Calculated properties

Q: What does PET-OMat-S (machine-learned potential) give for tetragonal HfTaO₄ (space group #109)?
A: The unit cell volume (Z = 4) is 297.0 Å³.

Q: What does r2SCAN meta-GGA give for hexagonal KZrSe₂ (space group #194)?
A: The conventional cell volume is 204.0 Å³ and the number of atoms in the cell is 8.

Task: estimate the r2SCAN meta-GGA result for Nb2PbC (space group P-3m1).
Answer: unit cell volume 144.1 Å³ and number of formula units Z 2

Q: What does HSE06 hybrid DFT give for cubic IrIn₄ (space group #229)?
A: The conventional cell volume is 242.3 Å³ and the number of atoms in the cell is 10.